Computed values

YCuGa3 in I-4m2 by DFT-r2SCAN → smallest gallium–gallium separation d_min 2.43 Å, d_NN(Cu–Ga) 2.49 Å, d_NN(Y–Ga) 3.11 Å